First-principles data

Within r2SCAN, Cu4Se3 (Fd-3m) is found to have a principal EFG component V$_{zz}$ at the Cu site of -2.53 ×10²¹ V/m², an asymmetry parameter η of the Cu EFG tensor of 0.00, a Cu quadrupolar coupling magnitude of 13.4 MHz and a highest nuclear quadrupole resonance frequency of copper of 6.72 MHz.

Ca2Ni3RhSb4 (P-4m2) was studied in r2SCAN, where its principal EFG component V$_{zz}$ at the Ca site equals -0.35 ×10²¹ V/m², its asymmetry parameter η of the Ca EFG tensor equals 0.66, its Ca quadrupolar coupling magnitude equals 0.340 MHz, its highest nuclear quadrupole resonance frequency of calcium equals 0.070 MHz, its principal EFG component V$_{zz}$ at the Rh site equals -0.31 ×10²¹ V/m² and its asymmetry parameter η of the Rh EFG tensor equals 0.00.

Sr$_{3}$LaIn$_{2}$ intermetallic (Pmc2$_{1}$, orthorhombic) was studied in r2SCAN, where its principal EFG component V$_{zz}$ at the La site equals 4.16 ×10²¹ V/m², its asymmetry parameter η of the La EFG tensor equals 0.04, its La quadrupolar coupling magnitude equals 20.7 MHz and its highest nuclear quadrupole resonance frequency of lanthanum equals 4.44 MHz.

Within r2SCAN, Pd$_{3}$PtZn intermetallic (C2/c, monoclinic) is found to have a principal EFG component V$_{zz}$ at the Zn site of -0.60 ×10²¹ V/m², an asymmetry parameter η of the Zn EFG tensor of 0.78, a Zn quadrupolar coupling magnitude of 1.78 MHz and a highest nuclear quadrupole resonance frequency of zinc of 0.489 MHz.

Within r2SCAN, CaMg$_{2}$Zn$_{6}$ intermetallic (Immm, orthorhombic) is found to have a principal EFG component V$_{zz}$ at the Ca site of 1.18 ×10²¹ V/m², an asymmetry parameter η of the Ca EFG tensor of 0.43, a Ca quadrupolar coupling magnitude of 1.17 MHz, a highest nuclear quadrupole resonance frequency of calcium of 0.246 MHz, a principal EFG component V$_{zz}$ at the Mg site of 0.60 ×10²¹ V/m² and an asymmetry parameter η of the Mg EFG tensor of 0.76.

Ca(H$_{2}$PO$_{4}$)$_{2}$·H$_{2}$O (P$\bar{1}$, triclinic) was studied in r2SCAN+rVV10, where its principal EFG component V$_{zz}$ at the Ca site equals 1.99 ×10²¹ V/m², its asymmetry parameter η of the Ca EFG tensor equals 0.57, its Ca quadrupolar coupling magnitude equals 1.96 MHz and its highest nuclear quadrupole resonance frequency of calcium equals 0.405 MHz.

Within r2SCAN, BaCrPdAs2 (I-4m2) is found to have a principal EFG component V$_{zz}$ at the Ba site of -4.57 ×10²¹ V/m², an asymmetry parameter η of the Ba EFG tensor of 0.00, a Ba quadrupolar coupling magnitude of 26.1 MHz, a highest nuclear quadrupole resonance frequency of barium of 13.0 MHz, a principal EFG component V$_{zz}$ at the Cr site of 0.81 ×10²¹ V/m² and an asymmetry parameter η of the Cr EFG tensor of 0.00.

Within r2SCAN, KNpF8 (P4/nmm) is found to have a principal EFG component V$_{zz}$ at the K site of 0.67 ×10²¹ V/m², an asymmetry parameter η of the K EFG tensor of 0.00, a K quadrupolar coupling magnitude of 0.975 MHz, a highest nuclear quadrupole resonance frequency of potassium of 0.488 MHz, a principal EFG component V$_{zz}$ at the Np site of 65.2 ×10²¹ V/m² and an asymmetry parameter η of the Np EFG tensor of 0.00.

Within r2SCAN, Sc$_{2}$Zn$_{3}$In$_{3}$ intermetallic (Pmmm, orthorhombic) is found to have a principal EFG component V$_{zz}$ at the Sc site of 0.07 ×10²¹ V/m², an asymmetry parameter η of the Sc EFG tensor of 0.13, a Sc quadrupolar coupling magnitude of 0.360 MHz and a highest nuclear quadrupole resonance frequency of scandium of 0.077 MHz.

cesium magnesium mercury iodide (Cs$_{2}$MgHgI$_{6}$) (P1, triclinic) was studied in r2SCAN+rVV10, where its principal EFG component V$_{zz}$ at the Mg site equals 1.01 ×10²¹ V/m², its asymmetry parameter η of the Mg EFG tensor equals 0.85, its Mg quadrupolar coupling magnitude equals 4.85 MHz and its highest nuclear quadrupole resonance frequency of magnesium equals 1.32 MHz.

cesium strontium bromide (Pnma, orthorhombic) was studied in r2SCAN+rVV10, where its principal EFG component V$_{zz}$ at the Cs site equals 2.24 ×10²¹ V/m², its asymmetry parameter η of the Cs EFG tensor equals 0.84, its Cs quadrupolar coupling magnitude equals 0.186 MHz, its highest nuclear quadrupole resonance frequency of cesium equals 0.037 MHz, its principal EFG component V$_{zz}$ at the Sr site equals 0.55 ×10²¹ V/m² and its asymmetry parameter η of the Sr EFG tensor equals 0.81.

Within r2SCAN, Ba2Ag15Ga2 (R-3m) is found to have a principal EFG component V$_{zz}$ at the Ba site of 2.99 ×10²¹ V/m², an asymmetry parameter η of the Ba EFG tensor of 0.00, a Ba quadrupolar coupling magnitude of 17.1 MHz, a highest nuclear quadrupole resonance frequency of barium of 8.54 MHz, a principal EFG component V$_{zz}$ at the Ga site of -11.0 ×10²¹ V/m² and an asymmetry parameter η of the Ga EFG tensor of 0.00.

Within r2SCAN+rVV10, Sr$_{8}$RhPd$_{2}$ intermetallic (C2/m, monoclinic) is found to have a principal EFG component V$_{zz}$ at the Rh site of 2.14 ×10²¹ V/m², an asymmetry parameter η of the Rh EFG tensor of 0.56, a principal EFG component V$_{zz}$ at the Pd site of 6.25 ×10²¹ V/m², an asymmetry parameter η of the Pd EFG tensor of 0.55, a Pd quadrupolar coupling magnitude of 99.7 MHz and a highest nuclear quadrupole resonance frequency of palladium of 28.4 MHz.

Within r2SCAN, TaSn$_{2}$ intermetallic (I4/mcm, tetragonal) is found to have a principal EFG component V$_{zz}$ at the Ta site of -26.7 ×10²¹ V/m², an asymmetry parameter η of the Ta EFG tensor of 0.00, a Ta quadrupolar coupling magnitude of 2050 MHz, a highest nuclear quadrupole resonance frequency of tantalum of 439 MHz, a principal EFG component V$_{zz}$ at the Sn site of -24.4 ×10²¹ V/m² and an asymmetry parameter η of the Sn EFG tensor of 0.28.

Within r2SCAN, aluminogermanate sodalite Al$_{3}$Na$_{4}$Ge$_{3}$O$_{12}$Br is found to have a principal EFG component V$_{zz}$ at the O site of 9.11 ×10²¹ V/m², an asymmetry parameter η of the O EFG tensor of 0.26, an O quadrupolar coupling magnitude of 5.64 MHz, a highest nuclear quadrupole resonance frequency of oxygen of 1.67 MHz and a principal EFG component V$_{zz}$ at the Br site of 0.00 ×10²¹ V/m².

Pd$_{2}$La$_{2}$SbP (P$\bar{6}$m2, hexagonal) was studied in r2SCAN, where its principal EFG component V$_{zz}$ at the La site equals 0.15 ×10²¹ V/m², its asymmetry parameter η of the La EFG tensor equals 0.00, its La quadrupolar coupling magnitude equals 0.745 MHz, its highest nuclear quadrupole resonance frequency of lanthanum equals 0.160 MHz, its principal EFG component V$_{zz}$ at the Sb site equals -4.71 ×10²¹ V/m² and its asymmetry parameter η of the Sb EFG tensor equals 0.00.

Within r2SCAN+U, sodium vanadium chloride (Na$_{5}$V$_{3}$Cl$_{12}$) (P$\bar{6}$2m, hexagonal) is found to have a principal EFG component V$_{zz}$ at the V site of -2.60 ×10²¹ V/m², an asymmetry parameter η of the V EFG tensor of 0.85, a V quadrupolar coupling magnitude of 3.27 MHz and a highest nuclear quadrupole resonance frequency of vanadium of 0.648 MHz.

BaCaVF6 (P-31c) was studied in r2SCAN+U, where its principal EFG component V$_{zz}$ at the Ba site equals -4.19 ×10²¹ V/m², its asymmetry parameter η of the Ba EFG tensor equals 0.00, its Ba quadrupolar coupling magnitude equals 23.9 MHz, its highest nuclear quadrupole resonance frequency of barium equals 12.0 MHz, its principal EFG component V$_{zz}$ at the Ca site equals 1.88 ×10²¹ V/m² and its asymmetry parameter η of the Ca EFG tensor equals 0.00.

Within r2SCAN, TaAu$_{3}$Zn$_{2}$ intermetallic (P4/mmm, tetragonal) is found to have a principal EFG component V$_{zz}$ at the Ta site of 17.3 ×10²¹ V/m², an asymmetry parameter η of the Ta EFG tensor of 0.00, a Ta quadrupolar coupling magnitude of 1326 MHz, a highest nuclear quadrupole resonance frequency of tantalum of 284 MHz, a principal EFG component V$_{zz}$ at the Zn site of -0.57 ×10²¹ V/m² and an asymmetry parameter η of the Zn EFG tensor of 0.00.

Cu$_{12}$Zn$_{5}$Ga$_{2}$ intermetallic (C2/m, monoclinic) was studied in r2SCAN, where its principal EFG component V$_{zz}$ at the Ga site equals -5.33 ×10²¹ V/m², its asymmetry parameter η of the Ga EFG tensor equals 0.46, its Ga quadrupolar coupling magnitude equals 22.0 MHz and its highest nuclear quadrupole resonance frequency of gallium equals 11.4 MHz.

Within r2SCAN, Y$_{8}$CSe$_{3}$S$_{3}$ (R$\bar{3}$m, rhombohedral) is found to have a principal EFG component V$_{zz}$ at the C site of -0.03 ×10²¹ V/m², a principal EFG component V$_{zz}$ at the Se site of 1.90 ×10²¹ V/m², an asymmetry parameter η of the Se EFG tensor of 0.55, a principal EFG component V$_{zz}$ at the S site of -0.50 ×10²¹ V/m², an asymmetry parameter η of the S EFG tensor of 0.36 and a S quadrupolar coupling magnitude of 0.845 MHz.

Within r2SCAN+rVV10, SrPd$_{2}$Bi$_{3}$ intermetallic (C2/m, monoclinic) is found to have a principal EFG component V$_{zz}$ at the Sr site of 4.06 ×10²¹ V/m², an asymmetry parameter η of the Sr EFG tensor of 0.55, a Sr quadrupolar coupling magnitude of 29.9 MHz and a highest nuclear quadrupole resonance frequency of strontium of 4.87 MHz.

Within r2SCAN, Ni$_{4}$GeB (C2/c, monoclinic) is found to have a principal EFG component V$_{zz}$ at the Ge site of 5.63 ×10²¹ V/m², an asymmetry parameter η of the Ge EFG tensor of 0.45, a Ge quadrupolar coupling magnitude of 26.7 MHz, a highest nuclear quadrupole resonance frequency of germanium of 4.37 MHz, a principal EFG component V$_{zz}$ at the B site of 0.80 ×10²¹ V/m² and an asymmetry parameter η of the B EFG tensor of 0.77.

nickel sulfide (Ni$_{2}$S) (Cmc2$_{1}$, orthorhombic) was studied in r2SCAN, where its principal EFG component V$_{zz}$ at the S site equals -2.24 ×10²¹ V/m², its asymmetry parameter η of the S EFG tensor equals 0.24, its S quadrupolar coupling magnitude equals 3.75 MHz and its highest nuclear quadrupole resonance frequency of sulfur equals 1.89 MHz.